compound & space group & method & result \\
\hline
NbTaN2 & Pmm2 & PBE & cell volume V 43.76 Å³; number of formula units Z 1 \\
BaO3 & Aea2 & HSE06 & cell volume V (16 atoms) 272.0 Å³ \\